Simulation summary

| Compound | Space group | Theory | V/N [Å^3/atom] |
|---|---|---|---|
| spinel AgIn5S8 | - | DFT (r2SCAN) | 23 |
| ZrTaSiBO8 | I-4m2, #119 | DFT (r2SCAN) | 10 |